DFT results

| Formula | Symmetry | System | Functional | Remark | Result |
|---|---|---|---|---|---|
| ZrCoCa2O6 | #14 | - | r2SCAN+U | - | C46 4.7 GPa |
| Bi2Ca6AsP | #14 | cobalt dopant on a calcium site (Co(Ca)), Wyck. 4e, frac. coords 0.14 0.04 0.25, defect's lowest-energy growth limit | r2SCAN+rVV10 with HSE06 band edges | - | formation energy with the Fermi level at midgap 2.04 eV |
| Hf3Ru2Ga | P4/mmm | - | PET-OMat-S (machine-learned potential) | - | highest phonon frequency at q = 0 for the cell used in the calculation 212.7 cm-1 |
| RhNi8Y3 | #166 | - | DFT (r2SCAN) | - | C11 229 GPa; C12 120 GPa; C13 98.2 GPa; C33 233 GPa; C44 59.2 GPa; C14 13.2 GPa |
| U2CeLiSe4 | #10 | - | DFT (r2SCAN) | - | cerium site moment -1.00 μB |
| LaCuAuGa2 | Imm2 | - | DFT (r2SCAN) | - | density of states at the Fermi level 0.57 per eV per atom |
| Nb2TiC2 | #166 | (01-18) face | DFT-PBEsol | - | vacuum work function 3.78 eV |
| BaNp2S4 | Cmcm | - | r2SCAN+rVV10 | - | size of the spin moment per neptunium atom with spin-orbit interaction included 3.41 μB; total spin moment (SOC included) 7.72 μB per formula unit |
| Zn3AgCa2Ge4 | #115 | - | DFT (r2SCAN) | - | Zn–Ge nearest-neighbor distance 2.41 Å; Ag–Ge nearest-neighbor distance 2.61 Å; Ca–Ge nearest-neighbor distance 3.21 Å |
| SnFeCaSrO6 | #216 | - | r2SCAN+U | - | density of states at the Fermi level with spin-orbit coupling 0.14 per eV per atom |
| Pt5CoCaSb | #123 | (112) face | RPBE | - | adsorption energy of atomic hydrogen at the GGA-RPBE level -0.54 eV; RPBE adsorption energy of OH 0.02 eV; difference in adsorption energy (H minus OH) calculated with the RPBE functional -0.55 eV |
| Ra2UF8 | C2/m | - | r2SCAN+U | - | EFG tensor eigenvalue Vzz for Ra 22.3 ×10²¹ V/m²; asymmetry parameter of the electric field gradient at Ra 0.98 |
| MnCrV | #99 | - | DFT (r2SCAN) | - | smallest chromium–chromium separation d_min 2.57 Å; V–Cr nearest-neighbor distance 2.57 Å; V–Mn nearest-neighbor distance 2.57 Å |
| Fm-3m Co2MnSi (110)/Pm-3m KZnF3 (110) | - | - | r2SCAN+rVV10 with HSE06 band edges | this method failed a lab check: a barrier's change between two metals on one substrate | Schottky barrier height for electrons 1.59 eV; Schottky barrier height for holes 4.79 eV |
| Ra2RbIO6 | #148 | - | DFT (r2SCAN) | - | EFG tensor eigenvalue Vzz for I -0.048 ×10²¹ V/m²; asymmetry parameter of the electric field gradient at I 0.00; I NQCC (absolute value) 0.802 MHz; highest NQR transition frequency for I 0.241 MHz; EFG tensor eigenvalue Vzz for O 13.3 ×10²¹ V/m²; asymmetry parameter of the electric field gradient at O 0.09 |
| In3AgCu2Y2Ca | #38 | - | DFT (r2SCAN) | - | absorptive part of the interband relative permittivity at 3 eV 14; absorptive part of the interband relative permittivity at 5 eV 5.0 |